Simulation summary

Q: What does optB88-vdW give for LaFe4Sb12 in Im-3?
A: The magnetic moment per formula unit is 0.96 μB.

Q: What does r2SCAN meta-GGA give for Ba2Au in R-3m?
A: The magnetic moment is 0.00 μB/formula unit.

Q: What does r2SCAN meta-GGA give for Dy4Ni3Ir in Pmm2 (remark: 4f moments left out)?
A: The magnetic moment is 0.00 μB/formula unit.

Task: estimate the r2SCAN+rVV10 result for SrAu2Al2 in P4/nmm.
Answer: magnetic moment per formula unit 0.00 μB

Task: estimate the r2SCAN meta-GGA result for CoAu2AlO4 in P-3m1.
Answer: total spin moment per formula unit 0.00 μB

Q: What does r2SCAN meta-GGA give for Sr3SiO3 in I-42m?
A: The total magnetic moment per formula unit is 0.00 μB.

Q: What does HSE06+D3 give for TlReO4 in I41/a?
A: The net moment is 0.00 μB/formula unit.

Q: What does revPBE give for Zr5Ge3 in P63/mcm?
A: The net moment is 0.00 μB/formula unit.

Q: What does PBEsol+D3(BJ) give for Rb2CuF5 in P4/mmm (remark: not the ground state)?
A: The total spin moment is 1.01 μB/formula unit.

Q: What does DFT (PBEsol) give for Mg4Mn4SiGe3 in I4mm (remark: another spin order may be lower)?
A: The total magnetic moment is 7.47 μB/formula unit.

Q: What does HSE06 hybrid DFT give for MgSb2O6 in P-31m?
A: The magnetic moment is 0.00 μB/formula unit.

Q: What does r2SCAN+U give for La7Mo7O30 in R-3?
A: The total spin moment per formula unit is 3.00 μB.